Simulation summary

Crystal & Space group & Theory & Minimum optical phonon frequency ω_min at the Γ point (imaginary modes negative) [cm⁻¹] \\
\hline
ZnIrF6 & P-31c & DFT (PBEsol) & 76.13 \\
PbCl4 & C2/c, no. 15 & PBEsol+D3(BJ) & 31.61 \\